Simulation summary

Compound & System & Theory & Remark & Result \\
\hline
melt-quenched amorphous O60Zn20Sn20 & V_O, site-averaged, EF at the VBM, chemical potential referenced to molecular O2 & hybrid DFT (HSE06) & this method failed its lab check; a learned potential made the glass; only 1 of 6 sites gave a value; the carrier often lies away from the defect & formation energy of the defect with charge -1 6.83 eV \\
rhombohedral yttrium oxide fluoride & V_O^{×}, q = 0 & DFT (r2SCAN) & this method missed its lab check & defect formation energy (reference: ½ O2, isolated molecule) 7.21 eV \\